First-principles data

Task: estimate the r²SCAN result for tetragonal Hf2Ni9Ga [P4/mmm].
Answer: relative change in magnetic moment per unit volumetric strain, (dM/M)/(dV/V) 1.62 and inverse volume compressibility 200 GPa

Task: estimate the r²SCAN result for hexagonal Ti5NbGa3 [P63/mcm].
Answer: relative change in magnetic moment per unit volumetric strain, (dM/M)/(dV/V) 3.65 and inverse volume compressibility 131 GPa

Task: estimate the r²SCAN result for hexagonal Fe3Sn2Ge [P6/mmm].
Answer: relative change in magnetic moment per unit volumetric strain, (dM/M)/(dV/V) 0.89 and inverse volume compressibility 102 GPa

Q: What does r2SCAN+rVV10 give for rhombohedral CrHf3Se8 [R-3m]?
A: The relative change in magnetic moment per unit volumetric strain, (dM/M)/(dV/V) is 0.07 and the inverse volume compressibility is 28.8 GPa.

Task: estimate the r²SCAN result for Sr2Ca8Mg [C2/m].
Answer: relative change in magnetic moment per unit volumetric strain, (dM/M)/(dV/V) 0.26 and inverse volume compressibility 16.5 GPa

Q: What does r²SCAN give for cubic NbMn4Rh [F-43m]?
A: The relative change in magnetic moment per unit volumetric strain, (dM/M)/(dV/V) is 1.57 and the inverse volume compressibility is 98.2 GPa.

Q: What does r²SCAN give for tetragonal Ba2NiPt4Ge3 [P-4m2]?
A: The relative change in magnetic moment per unit volumetric strain, (dM/M)/(dV/V) is 2.50 and the inverse volume compressibility is 97.3 GPa.

Q: What does r²SCAN give for GdCuSb2 [P4/nmm]?
A: The relative change in magnetic moment per unit volumetric strain, (dM/M)/(dV/V) is 0.02 and the inverse volume compressibility is 72.3 GPa.

Task: estimate the r²SCAN result for Cr5N6 [P63/mcm].
Answer: relative change in magnetic moment per unit volumetric strain, (dM/M)/(dV/V) 3.68 and inverse volume compressibility 252 GPa

Task: estimate the r²SCAN result for orthorhombic ScFeIr [Imma].
Answer: relative change in magnetic moment per unit volumetric strain, (dM/M)/(dV/V) 0.94 and inverse volume compressibility 171 GPa

Task: estimate the r²SCAN result for orthorhombic MgScTiS4 [Imma].
Answer: relative change in magnetic moment per unit volumetric strain, (dM/M)/(dV/V) 0.28 and inverse volume compressibility 76.9 GPa

Q: What does r²SCAN give for monoclinic Sc3Zr2Co2 [C2/m]?
A: The relative change in magnetic moment per unit volumetric strain, (dM/M)/(dV/V) is 3.80 and the inverse volume compressibility is 80.9 GPa.

Task: estimate the r²SCAN result for cubic ZrMn3Rh4 [Im-3m].
Answer: relative change in magnetic moment per unit volumetric strain, (dM/M)/(dV/V) 0.36 and inverse volume compressibility 178 GPa

Task: estimate the r²SCAN result for cubic Co2NiSi [Fm-3m].
Answer: relative change in magnetic moment per unit volumetric strain, (dM/M)/(dV/V) 1.27 and inverse volume compressibility 219 GPa

Q: What does r²SCAN give for orthorhombic Ti4Pd5Al [Pmmm]?
A: The relative change in magnetic moment per unit volumetric strain, (dM/M)/(dV/V) is 1.25 and the inverse volume compressibility is 162 GPa.

Task: estimate the r²SCAN result for MnFe3Co8Ga4 [R-3m].
Answer: relative change in magnetic moment per unit volumetric strain, (dM/M)/(dV/V) 0.72 and inverse volume compressibility 197 GPa